Calculated properties

Cu2CdSnSe3S in Cm | HSE06 with spin–orbit coupling | conduction-band effective mass along the lightest axis: 0.10 mₑ | maximum electron effective mass m*e,max over all directions: 0.12 mₑ | DOS effective mass md* of the conduction band: 0.10 mₑ | NC (300 K): 8.3e+17 per cm³ | hole mass: 0.74 mₑ | minimum hole effective mass over all directions: 0.56 mₑ